Calculated properties

[HSE06 hybrid DFT] Rb2BiIO6 [Fm-3m], on the lattice of K2BiIO6 (remark: doubtful: two programs disagree under PBEsol): theoretical band gap = 2.4 eV
[r2SCAN meta-GGA] monoclinic Rb₃ZrF₇ [Cm]: energy above hull = 0.0 meV/atom, cohesive energy = 4.82 eV/atom, density = 3.64 g/cm³